CsSbSO4F2 (Pna21, #33) by DFT-r2SCAN → energy above hull 0.0 meV/atom, cohesive energy 4.16 eV/atom, density 4.15 g/cm³, formation energy with spin-orbit coupling -2.014 eV/atom
K2B2Se7 (C2/c, #15) by r2SCAN+rVV10 → hole mass (at 9° from c) 1.0 m_e, hole mass (along b) 1.6 m_e, hole mass (at 9° from the normal to the bc plane) 6.4 m_e
In2Zn3S6 (P3m1, #156), negative charge carriers (e⁻) by HSE06+SOC → Seebeck coefficient at 600 K (doping 1e+18 per cm³) -390 μV/K, Seebeck coefficient at 600 K (doping 1e+19 per cm³) -202 μV/K, Seebeck coefficient at 600 K (doping 1e+20 per cm³) -65 μV/K
ZnBeTe2 (I-42d) by DFT-r2SCAN → calculated band gap 2.35 eV